formula, space group, system, method, remark, result, measured
Na2Si2O5, P21/c, holes, r²SCAN + spin-orbit coupling, "The holes are so heavy that they may hop rather than move in bands, which the calculation assumes", thermoelectric power (TEP) at 600 K with doping of 1e+18 per cubic centimetre 841 μV/K; thermoelectric power (TEP) at 600 K with doping of 1e+19 per cubic centimetre 643 μV/K; thermoelectric power (TEP) at 600 K with doping of 1e+20 per cubic centimetre 444 μV/K; thermoelectric power (TEP) at 600 K with doping of 1e+21 per cubic centimetre 245 μV/K, -
cubic triplatinum tetroxide (Pt3O4), "Pm-3n, cubic", -, DFT-r2SCAN, -, heat of formation -0.57 eV atom⁻¹, Pt3O4 (phase not stated): formation enthalpy -39 kcal/mol (298 K)
Ni2InTe, Pbcm, "(010) surface, 10.2 Å film", DFT-r2SCAN, -, mean distance to the closest neighbouring atom 2.543 Å; geometric slab thickness excluding atomic radii 9.287 Å; shortest interatomic contact 2.471 Å, -
SrPd5(0001)/Bi2OS2(001) interface, -, -, r²SCAN+rVV10, -, shortest nearest-neighbor distance across the interface 2.32 Å, -
rhombohedral vanadium tungsten oxide V2W2O9, "R-3c, rhombohedral", -, DFT-HSE06, -, magnetic moment per atom 0.00 μB/atom, -
orthorhombic Mg-Ru-In compound MgRuIn, "Cmcm, orthorhombic", -, DFT-r2SCAN, -, ε_1 at 633 nm 9.0; imaginary dielectric function ε_2(633 nm) 18, -
monoclinic C3H9ClSn, "P2_1/m, monoclinic", at p = 2 GPa, DD-r²SCANH, -, calculated E_g 7.98 eV, -
monoclinic manganese rhenium iron boride MnRe2FeB4, "Pm, monoclinic", -, DFT-r2SCAN, -, Mn–neighbour distance averaged over the 7 closest atoms 2.251 Å; Re–neighbour distance averaged over the 7 closest atoms 2.273 Å, -
CuAl2-type Ta2Ni, "I4/mcm, tetragonal", -, DFT-r2SCAN, -, Ta 5d partial density of states at the Fermi level per eV per Ta atom 0.84; Ni 3d partial density of states at the Fermi level per eV per Ni atom 0.41, -
hexagonal tungstia, "P6/mmm, hexagonal", -, DFT-r2SCAN, -, shortest W–O bond length 1.90 Å, -
Li2LuBiTe4, P2/m, -, DFT-PBEsol, -, ε_∞ (isotropic average) 12.26; directionally averaged long-wavelength refractive index 3.502, -
orthorhombic Cu3NbSe2S2, "Cmm2, orthorhombic", -, DFT-r2SCAN, signs depend on the cell's orientation, r51^el -1.00 pm/V; r13^el -0.97 pm/V; r23^el 0.82 pm/V; r42^el 0.82 pm/V; r33^el 0.66 pm/V, -